- Cu4ZrSe4 (space group I-42m): DFT (r2SCAN) powder d 55.1 pm/V, largest d with pump and harmonic polarised alike 75.2 pm/V, Miller ratio 0.124 pm/V
- As2TeSe2 (space group R3m): DFT (r2SCAN) powder d 384 pm/V, largest d with pump and harmonic polarised alike 538 pm/V, Miller ratio 0.014 pm/V
- CoInTeO6 (space group P312): DFT (r2SCAN) powder d 4.36 pm/V, largest d with pump and harmonic polarised alike 6.32 pm/V, Miller ratio 0.069 pm/V
- ZnInAlS4 (space group I-4): DFT (r2SCAN) powder d 9.35 pm/V, largest d with pump and harmonic polarised alike 12.8 pm/V, Miller ratio 0.134 pm/V
- ZnGeN2 (space group I-42d): DFT (r2SCAN) powder d 4.69 pm/V, largest d with pump and harmonic polarised alike 6.41 pm/V, Miller ratio 0.048 pm/V
- CaSn(SO4)3 (space group R3c): DFT (r2SCAN) powder d 0.53 pm/V, largest d with pump and harmonic polarised alike 1.00 pm/V, Miller ratio 0.194 pm/V
- HgAsP (space group R3m): DFT (r2SCAN) powder d 91.5 pm/V, largest d with pump and harmonic polarised alike 137 pm/V, Miller ratio 0.049 pm/V
- Cd(OH)Cl (space group P63mc): DFT (r2SCAN) powder d 1.52 pm/V, largest d with pump and harmonic polarised alike 3.66 pm/V, Miller ratio 0.111 pm/V
- Rb3Nb(O2)4 (space group I-42m): DFT (r2SCAN) powder d 0.67 pm/V, largest d with pump and harmonic polarised alike 0.92 pm/V, Miller ratio 0.144 pm/V
- TaMnFeGe (space group F-43m): DFT (r2SCAN) powder d 13.5 pm/V, largest d with pump and harmonic polarised alike 18.4 pm/V, refractive index 5.278, Miller ratio 0.001 pm/V
- Rb3VO(CO3)(O2)2 (space group Cm): DFT (r2SCAN) powder d 2.08 pm/V, largest d with pump and harmonic polarised alike 4.67 pm/V, Miller ratio 0.561 pm/V